First-principles data

1. BiO3Sr (No. 12), free holes: r2SCAN + SOC (remark: The undoped crystal's own electrons and holes change the coefficient by 10 μV/K or more up to 10¹⁸ per cm³ at 600 K and up to 10¹⁹ at 900 K, and the second set's often at heavier doping and lower temperature too. Those values, of which some even have their sign reversed, hang on the gap, and on giving electrons and holes the same relaxation time. r2SCAN usually makes a gap too narrow. HSE06 gives these bands a gap of 0.97 eV) Seebeck coefficient at 300 K (doping 1e+18 per cm³) 630 μV/K, Seebeck coefficient at 300 K (doping 1e+19 per cm³) 433 μV/K, Seebeck coefficient at 300 K (doping 1e+20 per cm³) 240 μV/K, Seebeck coefficient at 300 K (doping 1e+21 per cm³) 67 μV/K
2. BaCu2S4Si (No. 23), electron transport: r2SCAN + SOC Seebeck coefficient at 300 K (doping 1e+18 per cm³) -397 μV/K, Seebeck coefficient at 300 K (doping 1e+19 per cm³) -207 μV/K, Seebeck coefficient at 300 K (doping 1e+20 per cm³) -70 μV/K, Seebeck coefficient at 300 K (doping 1e+21 per cm³) -31 μV/K
3. Ca4F10Mg (No. 87), free holes: r2SCAN + SOC Seebeck coefficient at 300 K (doping 1e+18 per cm³) 741 μV/K, Seebeck coefficient at 300 K (doping 1e+19 per cm³) 542 μV/K, Seebeck coefficient at 300 K (doping 1e+20 per cm³) 346 μV/K, Seebeck coefficient at 300 K (doping 1e+21 per cm³) 160 μV/K
4. 4H-aluminum nitride, free holes: r2SCAN + SOC Seebeck coefficient at 300 K (doping 1e+18 per cm³) 591 μV/K, Seebeck coefficient at 300 K (doping 1e+19 per cm³) 395 μV/K, Seebeck coefficient at 300 K (doping 1e+20 per cm³) 214 μV/K, Seebeck coefficient at 300 K (doping 1e+21 per cm³) 112 μV/K
5. 1T-hafnium ditelluride, electron transport: HSE06 + SOC Seebeck coefficient at 300 K (doping 1e+18 per cm³) -23 μV/K, Seebeck coefficient at 300 K (doping 1e+19 per cm³) -23 μV/K, Seebeck coefficient at 300 K (doping 1e+20 per cm³) -27 μV/K, Seebeck coefficient at 300 K (doping 1e+21 per cm³) -38 μV/K
6. BeSiP2 (I-42d), holes: r2SCAN + SOC Seebeck coefficient at 300 K (doping 1e+18 per cm³) 543 μV/K, Seebeck coefficient at 300 K (doping 1e+19 per cm³) 348 μV/K, Seebeck coefficient at 300 K (doping 1e+20 per cm³) 170 μV/K, Seebeck coefficient at 300 K (doping 1e+21 per cm³) 47 μV/K
7. lithium hexafluorozirconate (Li2ZrF6) (No. 15), free holes: r2SCAN + SOC (remark: The holes are so heavy that they may hop rather than move in bands, which the calculation assumes) Seebeck coefficient at 300 K (doping 1e+18 per cm³) 756 μV/K, Seebeck coefficient at 300 K (doping 1e+19 per cm³) 557 μV/K, Seebeck coefficient at 300 K (doping 1e+20 per cm³) 360 μV/K, Seebeck coefficient at 300 K (doping 1e+21 per cm³) 168 μV/K
8. Y2Si(PO4)2(P2O7) (P21212), electrons: HSE06 + SOC Seebeck coefficient at 300 K (doping 1e+18 per cm³) -414 μV/K, Seebeck coefficient at 300 K (doping 1e+19 per cm³) -223 μV/K, Seebeck coefficient at 300 K (doping 1e+20 per cm³) -74 μV/K
9. 1T-HfSe2 (P-3m1), holes: r2SCAN + SOC (remark: The undoped crystal's own electrons and holes change the coefficient by 10 μV/K or more up to 10¹⁸ per cm³ at 600 K and up to 10¹⁹ at 900 K, and the second set's often at heavier doping and lower temperature too. Those values hang on the gap, and on giving electrons and holes the same relaxation time. r2SCAN usually makes a gap too narrow. HSE06 gives these bands a gap of 0.96 eV) Seebeck coefficient at 300 K (doping 1e+18 per cm³) 462 μV/K, Seebeck coefficient at 300 K (doping 1e+19 per cm³) 274 μV/K, Seebeck coefficient at 300 K (doping 1e+20 per cm³) 120 μV/K, Seebeck coefficient at 300 K (doping 1e+21 per cm³) 30 μV/K
10. Al2GeN4Zn (No. 121), free holes: HSE06 + SOC Seebeck coefficient at 300 K (doping 1e+18 per cm³) 647 μV/K, Seebeck coefficient at 300 K (doping 1e+19 per cm³) 450 μV/K, Seebeck coefficient at 300 K (doping 1e+20 per cm³) 259 μV/K, Seebeck coefficient at 300 K (doping 1e+21 per cm³) 119 μV/K
11. cesium hydroxide (CsOH) (No. 62), electron transport: r2SCAN + SOC Seebeck coefficient at 300 K (doping 1e+18 per cm³) -498 μV/K, Seebeck coefficient at 300 K (doping 1e+19 per cm³) -304 μV/K, Seebeck coefficient at 300 K (doping 1e+20 per cm³) -143 μV/K, Seebeck coefficient at 300 K (doping 1e+21 per cm³) -36 μV/K
12. Be2F8NaRb3 (No. 164), electron transport: r2SCAN + SOC Seebeck coefficient at 300 K (doping 1e+18 per cm³) -411 μV/K, Seebeck coefficient at 300 K (doping 1e+19 per cm³) -219 μV/K, Seebeck coefficient at 300 K (doping 1e+20 per cm³) -71 μV/K